Calculated properties

LDA run on PtNi in Pmmn finished: conventional cell volume (Z = 2) = 50.29 Å³, volume per atom = 12.57 Å³
HSE run on ScCuTe2 in P-421m finished: conventional cell volume (8 atoms) = 201.6 Å³
r²SCAN run on SnCo4Ti2Si in R-3m, rhombohedral finished: conventional cell volume (hexagonal axes) = 306.7 Å³, number of atoms in the cell = 24
GGA-PBEsol run on Zn2AgBa in R-3m, rhombohedral finished: conventional cell volume (hexagonal axes) = 295.3 Å³, number of atoms in the cell = 12